Crystal, Space group, System, Method, Remark, Result
W2Rh3Zn, P4/mmm, -, r2SCAN meta-GGA, -, plasma frequency ω_p 6.19 eV; r.m.s. Fermi speed 6.57 ×10⁵ m/s; ρ_0 × λ 8.66 ×10⁻¹⁶ Ω m²; lowest plasma frequency ω_p 5.26 eV; plasma frequency along the direction where it is highest 6.61 eV; best-axis ρλ 7.58 ×10⁻¹⁶ Ω m²
monoclinic La2SiO5, -, copper in an interstitial position (Cu_i), "the study of a defect (r²SCAN, against HSE06's band edges)", -, defect formation energy at mid-gap under the most favorable growth conditions 2.10 eV; E_f(Cu_i) at E_F = E_VBM + E_g/2 with μ_Cu at its elemental value 2.10 eV
orthorhombic ZnScCrO4, Imma, for T = 600 K, r²SCAN+U, -, 3rd-order/2nd-order force ratio in percent for thermal displacements with classical statistics 23; percentage contribution of four-phonon processes to the scattering of heat-carrying phonons 10; percentage of lattice thermal conductivity from wave-like tunnelling 5
a-Be0.6Zr0.4O1.4/GaN, -, -, r²SCAN with hybrid band edges, a learned potential made the glass; this method failed a lab check: barrier for electrons, conduction band discontinuity (Be0.6Zr0.4O1.4 relative to GaN) 1.963 eV
amorphous Ni56Ir28P16 (at.%), -, -, r2SCAN meta-GGA, a learned potential made the glass; not converged, Seebeck coefficient α (T = 300 K) 2.3 μV/K
shandite Rh3Tl2S2, -, -, r2SCAN meta-GGA, -, plasma frequency 3.0 eV; rms Fermi velocity 0.32 ×10⁶ m/s; total DOS at the Fermi level (both spins) 0.62 per eV per atom; electron–phonon coupling constant λ 0.68; electron–phonon transport coupling constant λ_tr 0.71; phonon energy at which the cumulative transport electron-phonon coupling reaches half its total 10 meV
CuGe2P3, Cc, -, HSE06+SOC, -, thermoelectric power of the undoped crystal along its least conducting principal axis at room temperature -662 μV/K; thermoelectric power of the undoped crystal along its least conducting principal axis at 600 K -375 μV/K; thermoelectric power of the undoped crystal along its least conducting principal axis at 900 K -245 μV/K
monoclinic CsAl2P5O16, Pc, -, r2SCAN meta-GGA, -, avg. Bader charge (Cs) 0.93 e; avg. Bader charge (Al) 2.63 e; avg. Bader charge (P) 3.89 e; avg. Bader charge (O) -1.60 e
orthorhombic ZnGa2O4, Imma, "oxygen self-interstitial (O_i), defect formation energy minimized over growth conditions", r²SCAN with HSE06 band edges, further charges may be stable, "E_f(q = 0, E_F = E_VBM) 3.65 eV; E_f(q = -1, E_F = E_VBM) 6.19 eV; E_f(q = -2, E_F = E_VBM) 8.96 eV"
hexagonal PtAg5, P-6m2, -, HSE12s, doubtful: it includes the strain energy of another functional's geometry, ΔE relative to P-62m 0.60 meV per atom
orthorhombic NaP, P212121, -, HSE06 hybrid DFT, -, theoretical E_g^dir 1.60 eV; density 2.10 g/cc; energy above the convex hull of competing phases -26 meV per atom
monoclinic Sr3Ni4In2, C2/m, -, r2SCAN meta-GGA, -, avg. Bader charge (Sr) 1.27 e; avg. Bader charge (Ni) -0.76 e; avg. Bader charge (In) -0.40 e
MgCdSi2P4, I-4, +2.4% biaxial strain in the (001) plane, HSE06 hybrid DFT, -, theoretical minimum direct band gap 1.899 eV; E_strain 7.042 meV per atom; half-trace of the in-plane stress tensor (compression negative) 2.180 GPa
V3CP, Cmcm, -, r2SCAN meta-GGA, -, "electrical resistivity due to phonon scattering at room temperature in the direction of highest conductivity, calculated with r²SCAN 35.17 uOhm cm"
calcite-type AlBO3, -, -, r2SCAN meta-GGA, -, closest B–O contact distance 1.38 angstrom; closest Al–O contact distance 1.93 angstrom
(110) orthorhombic YCoSi2 surface, Cmcm, treated as non-magnetic, r2SCAN meta-GGA, -, electron work function 3.26 eV
monoclinic HfO2, P21/c, Al on Hf's site next to Sr on Hf's site, r2SCAN meta-GGA, the host may rearrange around Al_Hf–Sr_Hf(-1), transition level (1-/3-) above E_v 1.18 eV
monoclinic Na3Sr2MoO6, C2/m, -, HSE06 hybrid DFT, -, maximum absolute local magnetic moment on Mo (atomic-sphere integration) 0.55 μ_B
tetragonal NaBa4Al2B8O18Cl3, P42nm, -, r2SCAN meta-GGA, -, electronic part of the relative permittivity (ε_el) 2.76; min. optical phonon freq. (Γ point) 11 cm⁻¹; ω_max(Γ) with LO–TO splitting 1455 cm⁻¹; mean polar phonon frequency 121 cm⁻¹
pectolite (NaCa2Si3O8(OH)), -, "calcium monovacancy (V_Ca), 2i site at (0.36, 0.42, 0.15), under the growth conditions most favorable for the defect", r²SCAN with HSE06 band edges, -, midgap formation energy 1.53 eV
orthorhombic Cd2LaRh, Cmcm, "ε_[010] = +3%, uniaxial", r2SCAN meta-GGA, -, DOS within ~0.2 eV of E_F 0.535 states/eV per atom; E_strain 6.308 meV per atom; uniaxial normal stress (compression negative) 2.993 GPa
tetragonal TiVCo2Bi2, P-4m2, -, r2SCAN meta-GGA, doubtful, V/N 17.9 Å³/atom
monoclinic CuMnBr4, P2, -, r²SCAN+U+rVV10, -, theoretical full band gap of the gapped spin channel 3.82 eV
C3H8MnN2O6, Pna21, -, r²SCAN+U+rVV10, -, electron DOS effective mass 8.0 m_e; N_C (300 K) 5.7e+20 cm⁻³; energy difference from the first conduction band to the next with the same spin 0.00 eV; effective hole mass for density of states calculations 30 m_e; valence band effective density of states N_v at room temperature 4e+21 cm⁻³; energy offset ΔE to the next same-spin valence band 0.00 eV
tetragonal Mo3B2, P4/mbm, -, r2SCAN meta-GGA, -, electric field gradient V_zz at B -0.29 ×10²¹ V/m²; asymmetry parameter of the electric field gradient at B 0.90; B quadrupolar coupling constant C_Q (absolute value) 0.281 MHz; highest NQR transition frequency for B 0.158 MHz
orthorhombic Rb2U2S5, Cmce, -, r²SCAN+rVV10, -, m_h* (∥ c) 7.2 m_e; hole eff. mass (b direction) 7.2 m_e
tetragonal Ag2MnAlSe4, I-4, -, r²SCAN+rVV10, -, occupied Se 4p band center relative to the Fermi level -2.90 eV
rhombohedral GeSb2Te4, R3m, "tellurium-on-antimony antisite defect (Te_Sb), Wyck. 3a, frac. coords. 0 0 0.24", r²SCAN+rVV10 with HSE06 band edges, further charges may be stable, transition level (1+/1-) above E_v 0.09 eV; transition level (1+/1-) below E_c 0.31 eV
monoclinic VO2, P21/c, -, r²SCAN+U, -, electron DOS effective mass 4.1 m_e; N_C (300 K) 2.1e+20 cm⁻³; energy difference from the first conduction band to the next with the same spin 0.05 eV; energy separation to the opposite-spin conduction band minimum 1.05 eV; hole effective mass 2.5 m_e; effective hole mass for density of states calculations 1.4 m_e
rhombohedral NaZr2(AsO4)3, R-3c, -, r2SCAN meta-GGA, -, energy above the hull (EAH) 0.0 meV per atom; cohesive energy E_c 5.33 eV/atom; density 3.66 g/cc
tetragonal Zr2FePtBi2, I-42d, for T = 300 K, r2SCAN meta-GGA, -, frequency at which the normalised accumulated lattice thermal conductivity reaches 50% 48 cm⁻¹; frequency at which the normalised accumulated lattice thermal conductivity reaches 90% 100 cm⁻¹
orthorhombic Y4Ge7, C2221, -, r2SCAN meta-GGA, -, avg. Bader charge (Y) 1.63 e; avg. Bader charge (Ge) -0.93 e